1. B20 manganese monosilicide (P2_13, no. 198): GGA-PBEsol magnetic moment 0.90 μB per formula unit